ordered In0.25Al0.75As (#38) by vdW-DF3-opt2 (remark: doubtful: it includes the strain energy of another functional's geometry) → E − E(Pmm2 ordering) 7.531 meV atom⁻¹
Ni4Sn3Sb (#8) by SevenNet-l3i5 (machine-learned potential) → E − E(Pmm2 ordering) -2.026 meV atom⁻¹